r2SCAN+rVV10 with HSE06 band edges predicts that Cu on Mg's site in zinc-blende MgSe (F-43m) (in the growth that favours it most) has a ΔEf(q = +3) with the Fermi energy at the VBM of 1.47 eV, a ΔEf(q = +1) with the Fermi energy at the VBM of 0.48 eV, a ΔEf(q = 0) with the Fermi energy at the VBM of 0.96 eV and a ΔEf(q = -1) with the Fermi energy at the VBM of 2.60 eV. r2SCAN with HSE06 band edges predicts that Na vacancy in antifluorite Na2S (Fm-3m) (in the growth that favours it most) (remark: further charges may be stable) has a ΔEf(q = 0) with the Fermi energy at the VBM of 1.07 eV and a ΔEf(q = -1) with the Fermi energy at the VBM of 2.37 eV.